DFT results

Q: What does r2SCAN meta-GGA give for Ga1 Pt2 (space group I4/mmm)?
A: The conventional cell volume is 88.98 Å³ and the number of atoms in the cell is 6.